Computed values

When orthorhombic CdP3 [Pmmn] is calculated with DFT-r2SCAN, the distance to the convex hull is 80 meV/atom, the crystal binding energy relative to isolated atoms is 2.89 eV atom⁻¹, the Fermi-level density of states is 0.09 per eV per atom, the bare linear specific-heat coefficient γ_b is 0.84 mJ/(mol K²) and the crystal density is 4.02 g/cc. When tetragonal Ni2TaMg [P4/mmm] is calculated with DFT-r2SCAN, the distance to the convex hull is 105 meV/atom, the crystal binding energy relative to isolated atoms is 4.88 eV atom⁻¹, the Fermi-level density of states is 0.65 per eV per atom, the bare linear specific-heat coefficient γ_b is 6.16 mJ/(mol K²), the crystal density is 9.64 g/cc and the DFT+SOC formation energy is -0.139 eV atom⁻¹. When hexagonal Zn9Au6Ca2 [P6/mmm] is calculated with DFT-r2SCAN, the distance to the convex hull is 81 meV/atom, the crystal binding energy relative to isolated atoms is 2.56 eV atom⁻¹, the Fermi-level density of states is 0.37 per eV per atom, the bare linear specific-heat coefficient γ_b is 15.0 mJ/(mol K²), the crystal density is 9.47 g/cc and the DFT+SOC formation energy is -0.340 eV atom⁻¹. When Ta6Mo [C2/m] is calculated with DFT-r2SCAN, the distance to the convex hull is 8 meV/atom, the crystal binding energy relative to isolated atoms is 7.69 eV atom⁻¹, the Fermi-level density of states is 1.04 per eV per atom, the bare linear specific-heat coefficient γ_b is 17.15 mJ/(mol K²), the crystal density is 15.87 g/cc and the DFT+SOC formation energy is -0.070 eV atom⁻¹. When hexagonal Ta5S8 [P6_3/mmc] is calculated with DFT-r2SCAN, the distance to the convex hull is 0.0 meV/atom, the crystal binding energy relative to isolated atoms is 6.12 eV atom⁻¹, the Fermi-level density of states is 0.35 per eV per atom, the bare linear specific-heat coefficient γ_b is 10.8 mJ/(mol K²), the crystal density is 8.05 g/cc and the DFT+SOC formation energy is -1.234 eV atom⁻¹. We ran DFT-r2SCAN on rhombohedral Zn16MgY2 [R3m] and found that its distance to the convex hull is 3 meV/atom, its crystal binding energy relative to isolated atoms is 2.04 eV atom⁻¹, its Fermi-level density of states is 0.22 per eV per atom, its bare linear specific-heat coefficient γ_b is 9.9 mJ/(mol K²) and its crystal density is 6.93 g/cc. When tetragonal AuPdYSi2 [I-4m2] is calculated with DFT-r2SCAN, the distance to the convex hull is 0.0 meV/atom, the crystal binding energy relative to isolated atoms is 5.00 eV atom⁻¹, the Fermi-level density of states is 0.29 per eV per atom, the bare linear specific-heat coefficient γ_b is 3.40 mJ/(mol K²), the crystal density is 8.47 g/cc and the DFT+SOC formation energy is -0.819 eV atom⁻¹. When Ta2MnSi3 [P63/mmc] is calculated with DFT-r2SCAN, the distance to the convex hull is 68 meV/atom, the crystal binding energy relative to isolated atoms is 5.98 eV atom⁻¹, the Fermi-level density of states is 0.36 per eV per atom, the bare linear specific-heat coefficient γ_b is 5.04 mJ/(mol K²), the crystal density is 10.48 g/cc and the DFT+SOC formation energy is -0.451 eV atom⁻¹.